DFT results

magnesium plutonium oxide MgPuO4 (Cmmm, #65); DFT-r2SCAN; ΔH_f -2.77 eV per atom
palladium sulfide Pd2S3 (R-3m, #166); SG4 (remark: doubtful: it includes the strain energy of another functional's geometry); ΔH_f -0.20 eV per atom
V2Ru5Ir intermetallic (Amm2, #38); DFT-r2SCAN; ΔH_f -0.21 eV per atom
Cs2(HF)(HF2)Cl (Fmm2); DFT-r2SCAN; ΔH_f -2.17 eV per atom